At the SevenNet-0 (machine-learned potential) level, Si on the Ga site (Si(Ga)) in Sr₅Ga₂Al₃Sn [P-6m2] (site fraction 1/6) shows a substitution energy E_sub of 0.10 eV.
At the r2SCAN level, the (110) face of Ga₂SiSe [I-42d] (outermost layer Ga, subsurface SiSe) shows a perpendicular relaxation of the outermost gallium atoms away from the slab's central plane of -0.53 Å.
At the HSE06 level, Rb₆NpO₆ [R-3] shows a calculated minimum direct band gap of 3.60 eV.
At the r2SCAN level, NaInOSe [Pmc2₁] shows an absolute value of the nuclear quadrupole coupling constant of indium of 145 MHz, an In NQR frequency ν_NQR (highest line) of 24.2 MHz, a principal component of the electric field gradient at the oxygen site of 7.05 ×10²¹ V/m², an EFG asymmetry parameter η at the O site of 0.93, an absolute value of the nuclear quadrupole coupling constant of oxygen of 4.36 MHz and an O NQR frequency ν_NQR (highest line) of 1.17 MHz.
According to HISS, SiSeS [P21/c] has a calculated HISS band gap of 4.12 eV and a calculated excess of the smallest direct bandgap over the fundamental bandgap at the HISS level of 0.02 eV.
According to r2SCAN, V8C2N [C2/m] has a real relative permittivity (n² − k²) at 633 nm of 4.0 and an imaginary permittivity ε″ at 633 nm of 27.
At the r2SCAN level, Mg₄PdAg₂Au [R-3m] shows a width of the energy range where the principal components of Re ε differ in sign of 0.00 eV and an average interband ε₂ between 800 and 2500 nm of 24.
According to r2SCAN, a self-trapped hole in ZnBe2S3 [Fdd2] (remark: no self-trapped carrier was found) has a self-trapping energy of 0.00 eV.
At the r2SCAN level, Sr₂AgGa₃Al₄ [P-4m2] shows a reflectance (λ = 450 nm) of 59 %, a reflectance (λ = 550 nm) of 57 %, a reflectance (λ = 633 nm) of 54 % and a reflectance (λ = 650 nm) of 52 %.
According to r2SCAN, Ni₆Zn₅Sn [Cmmm] has a partial DOS of Ni 3d states at E_F per eV and Ni atom of 0.47, a partial DOS of Zn 3d states at E_F per eV and Zn atom of 0.009, a partial DOS of Sn 5s states at E_F per eV and Sn atom of 0.045 and a partial DOS of Sn 5p states at E_F per eV and Sn atom of 0.43.
According to r2SCAN, Sc₂MgCu₂Au₂Al [P-4m2] has a plasma frequency ω_p of 4.94 eV, a square root of the mean-square Fermi velocity of 5.64 ×10⁵ m/s, a ρ·λ of 12.1 ×10⁻¹⁶ Ω m², a lowest free-carrier plasma energy of 4.94 eV, a maximum plasma frequency of 4.95 eV and a ρλ along the most favorable axis of 12.1 ×10⁻¹⁶ Ω m².
At the r2SCAN level, Ac2P3N7 [C2/c] shows a distance to the convex hull of 0.0 meV atom⁻¹, a cohesive energy (E_coh) of 5.46 eV/atom, a density of 6.83 g cm⁻³ and a DFT+SOC formation energy of -1.233 eV/atom.
In experiments on Na2B4O7 (P-1), the formation enthalpy is -777.7 kcal/mol (298 K, crystalline). At the BEEF-vdW, with its ensemble's spread level, alpha-disodium tetraborate shows a ΔH_f of -2.35 eV/atom.
At the r2SCAN level, TiSnTaSe₆ [P3m1] shows a near-Fermi-level density of states (DOS, window half-width ≈ 0.2 eV) of 0.329 states/eV per atom.
According to r2SCAN, Zr₂V₂Ru [I4/mmm] has an occupation n_4d per Zr atom of 3.1, a band center ε_4d − E_F of occupied Zr states of -2.23 eV, an occupation n_3d per V atom of 3.9, a band center ε_3d − E_F of occupied V states of -1.46 eV, an occupation n_4d per Ru atom of 7.4 and a band center ε_4d − E_F of occupied Ru states of -2.66 eV.
At the r2SCAN level, the (100) face of Sr₂Bi₂O₅ [P2₁/m] (outermost layer O, subsurface Bi) shows an azimuthally averaged tensile surface stress of 0.4 N/m.
At the r²SCAN+U level, CuMgFeF₆ [P4₂nm] shows a distance to the convex hull of 32 meV atom⁻¹ and a density of 4.17 g cm⁻³.
At the r²SCAN+rVV10 level, RhBi₂ [C2/m] shows an average Bader volume per Rh atom of 18.7 Å3 and an average Bader volume per Bi atom of 28.1 Å3.
At the r²SCAN with HSE06 band edges level, N on the O site (N(O)) in ordered Mg₀.₇₅Zn₀.₂₅O [Cmmm] (4h position, fractional coordinates 0.25, 0, 0.5, optimal growth conditions for forming this defect) shows a defect formation energy E^f for a mid-gap Fermi level of 2.73 eV.
At the r2SCAN level, CaPtAl₅ [P4/mmm] shows a shear modulus G of 64.2 GPa, a Young's modulus (Y) of 155 GPa, a Poisson's coefficient ν of 0.21, a density of 4.79 g cm⁻³, a hydrostatic bulk modulus of 89.3 GPa and a universal anisotropy of 0.22.
At the r2SCAN level, Gd5Si4 [Pnma] shows a Fermi-level density of states of 0.35 per eV per atom.
At the PBEsol level, FeNiP [P4/nmm] shows a near-Fermi-level density of states (DOS, window half-width ≈ 0.2 eV) of 1.030 states/eV per atom, a spin polarization near the Fermi level of -67.72 %, a C11 of 313.1 GPa, a C12 of 143.3 GPa, a C13 of 192.1 GPa and a C33 of 350.5 GPa.
According to PET-OMat-S (machine-learned potential), InGaPSb [Cc] has a mean atomic volume of 27.8 Å3/atom.
According to r²SCAN+rVV10, Sr₂MnAlTe₅ [Cmc2₁] has a C44 of 9.6 GPa, a C55 of 21.9 GPa and a C66 of 16.8 GPa.